At the HSE06+D3 level, Mg1 S4 Sc2 (#166) (keeping the MgAl2S4 lattice) shows a mean distance to the nearest neighbour of 2.367 Å and a mean distance from the Sc site to its 4 nearest neighbours of 2.381 Å.

According to r2SCAN, Hf4 Mo1 Pb2 W1 (#123) (under biaxial strain of +3% in the (100) plane, other dimensions fixed) has a mean distance to the nearest neighbour of 2.962 Å, a shortest distance from Pb to its first shell of neighbours of 3.113 Å and a longest distance from Pb to its first shell of neighbours of 3.580 Å.

According to r2SCAN, the (110) surface of PtHg (P4/mmm) (4.2 Å film) has a mean distance to the nearest neighbour of 2.758 Å, a distance between the film's outermost nuclei of 2.688 Å and a shortest distance between two atoms of 2.631 Å.

At the r2SCAN level, Si3 Sn1 (#156) (keeping the GeSi3 lattice) shows a mean distance to the nearest neighbour of 2.325 Å and a mean distance from the Sn site to its 4 nearest neighbours of 2.454 Å.